Computed values

Within r2SCAN, monoclinic Sc2Zr (C2/c) is found to have a total magnetic moment of 0.00 μB per formula unit.

tetragonal LiNiBr4 (I-4) was studied in r²SCAN0 (remark: not the ground state), where its total magnetic moment equals 3.0 μB per formula unit.

Within r2SCAN, orthorhombic BaCeW2N6 (Amm2) is found to have a total magnetic moment of 0.00 μB per formula unit.

Within r2SCAN, monoclinic Cs4NiPtAs4 (C2/m) is found to have a total magnetic moment of 0.00 μB per formula unit.

tetragonal Mn2FeNi (I-4m2) was studied in r2SCAN, where its total magnetic moment equals 2.81 μB per formula unit.

Within optB86b-vdW, Pb2SnC6N3H24I7Br2 (P1) is found to have a total magnetic moment of 0.00 μB per formula unit.

tetragonal Mn4PtAu (P4/mmm) was studied in r2SCAN, where its total magnetic moment equals 0.00 μB per formula unit.

Within r2SCAN, rhombohedral Li3MgPd2Si2 (R3m) is found to have a total magnetic moment of 0.00 μB per formula unit.